First-principles data

When wurtzite BP is calculated with vdW-DF3-opt2, the unit-cell volume is 46.82 Å³ and the number of formula units Z is 2.